Computed values

[DFT (r2SCAN)] Er2LuC2 (P3m1): unit-cell volume (Z = 4) = 390.8 Å³
[DFT (r2SCAN)] CaYbS2 (P4/mmm): unit-cell volume = 89.44 Å³, number of formula units Z = 1, volume per atom = 22.36 Å³
[DFT (PBEsol)] Ce2RuFeSi2 (P-4m2): unit-cell volume (6 atoms) = 110.1 Å³
[r2SCANh] Cu16PdIn8Al8S31 (P1): unit-cell volume (Z = 1) = 1261 Å³
[PET-OMAD-S (machine-learned potential)] TaMoIr2 (Cmmm): unit-cell volume (Z = 2) = 120.3 Å³, volume per atom = 15.04 Å³
[PET-OMat-S+D3(BJ) (machine-learned potential)] neptunium trichloride (P63/m): unit-cell volume (8 atoms) = 196.2 Å³
[DFT (r2SCAN)] Ca2LaNi6Zn9 (P6/mmm): unit-cell volume (Z = 1) = 280.1 Å³, volume per atom = 15.56 Å³
[hybrid DFT (HSE06)] YPdAl5 (P4/mmm): unit-cell volume = 127.3 Å³, number of formula units Z = 1
[WC] MgZn2Se2Te (Cm): unit-cell volume (12 atoms) = 315.9 Å³
[DFT (PBEsol)] Zr2PdP3 (P-4m2): unit-cell volume = 100.6 Å³, number of formula units Z = 1
[r2SCAN+rVV10] LuZnSi (P-6m2): unit-cell volume = 54.60 Å³, number of atoms in the cell = 3
[DFT (r2SCAN)] pyrochlore lutetium titanate: unit-cell volume (Z = 8) = 999.8 Å³